First-principles data

Within r²SCAN+SOC, O8 Tc2 Zn1 (P-3m1, no. 164) is found to have a valence-band spin splitting of 0.00 meV, a valence-band spin-splitting coefficient α of 0.00 eV Å, a spin-orbit-induced spin splitting in the conduction band of 0.00 meV and a conduction band spin splitting parameter α_c of 0.00 eV Å.
Within r²SCAN+rVV10, Ag2 Ga2 Se3 Te1 (C2, no. 5) is found to have a mean atomic volume of 26 Å3/atom.
LiGd2SiB3O10 (Pc) was studied in r²SCAN+U ΔSCF, scaled to measurement, where its estimated lowest 4f→5d absorption energy of Ce³⁺ equals 3.41 eV.
Within r2SCAN, Cs2Mg(H2P2O7)2·2H2O (P-1) is found to have a 45 component of the elastic stiffness tensor in Voigt notation of 1.8 GPa, a 46 component of the elastic stiffness tensor in Voigt notation of 1.0 GPa and a 56 component of the elastic stiffness tensor in Voigt notation of 1.5 GPa.